r2SCAN predicts that HfNiGa4 (space group Cmcm) has a volume of 15.5 Å³/atom.
r²SCAN shifted to the HSE06 gap predicts that the copper vanadium oxide CuVO3 (space group Cm) has a computed onset above band gap of 0.20 eV, an onset of direct absorption at 10 per μm of 2.17 eV, a direct absorption at 589 nm of 0.00 per μm and an efficiency of an ideal solar cell 0.5 μm thick by direct absorption of 17.4 %.
r²SCAN+U predicts that SrMoO3 (space group P21/m) has a shear modulus of 75.9 GPa, a Young's modulus of 199 GPa, a Poisson ratio of 0.31, a density of 5.99 g/cm³, a hydrostatic bulk modulus of 176 GPa and a universal anisotropy index of 0.30. Measurements on SrMoO3 (cubic perovskite, Pm-3m) find a shear modulus of 70 GPa. Measurements on SrMoO3 (perovskite, Pm-3m) find a density of 6.12 g/cm³ (from unit-cell volume).
r²SCAN+rVV10 with HSE06 band edges gives O_{Bi} in Ba-Ca-Bi compound Ba2CaBi2 (space group Cmc21) (Wyckoff 4a (0, 0.18, 0.74), at the chemical potential limit that most favors the defect) a formation energy with Fermi level at valence band top (charge +1) of 1.23 eV, a formation energy with Fermi level at valence band top (charge 0) of 2.21 eV and a formation energy with Fermi level at valence band top (charge -1) of 3.84 eV.
r2SCAN gives the zirconium vanadium germanide Zr2VGe2 (space group P4/mbm) a magnetic moment of 0.00 μB/atom.
r2SCAN predicts that the Nb-Ni-Al compound Nb6NiAl2 (space group P-62m) has a quadrupole coupling size (Al) of 7.41 MHz and a highest NQR line (Al) of 2.22 MHz.
r2SCAN gives the Sc-Ir-Pd compound Sc2IrPd (space group Fm-3m) a states at the Fermi level per eV per atom of its element (Sc 3d) of 0.42, a states at the Fermi level per eV per atom of its element (Ir 5d) of 0.23 and a states at the Fermi level per eV per atom of its element (Pd 4d) of 0.23.
r2SCAN predicts that the manganese cobalt silicide Mn2CoSi (space group P4/nmm) has a formation energy of -0.34 eV/atom.
HSE06+SOC predicts that p-type transport in hafnium nickel silicide HfNiSi (space group Pnma) has a Seebeck coefficient at 600 K (doping 1e+18 per cm³) of -34 μV/K, a Seebeck coefficient at 600 K (doping 1e+19 per cm³) of -33 μV/K, a Seebeck coefficient at 600 K (doping 1e+20 per cm³) of -18 μV/K and a Seebeck coefficient at 600 K (doping 1e+21 per cm³) of 49 μV/K.
r2SCAN predicts that Ca2Ag2Al (space group C2/m) has a width of hyperbolic range of 0.00 eV and a mean interband ε2 from 800 to 2500 nm of 40.
r2SCAN gives the Ca-Sc-In compound CaScIn6 (space group P4/mmm) a bulk modulus of 52 GPa.
PBEsol predicts that the indium aluminum antimonide InAlSb2 (space group Cm) (in the unit cell of GaAlSb2) has a density of states within about 0.2 eV of the Fermi level of 0.387 states/eV per atom and a mean Fermi velocity of 9.913 10⁵ m/s.